When the Li interstitial in In2Se3 (indium sesquiselenide) in R3m is calculated with the study of a defect (r2SCAN+rVV10, against HSE06's band edges), the defect formation energy at mid-gap under the most favorable growth conditions is 0.02 eV and the interstitial formation energy at mid-gap (elemental reference) is -2.06 eV. We ran the study of a defect (r2SCAN, against HSE06's band edges) on the Ag interstitial in y-YPS and found that its defect formation energy at mid-gap under the most favorable growth conditions is 2.63 eV and its interstitial formation energy at mid-gap (elemental reference) is 2.63 eV.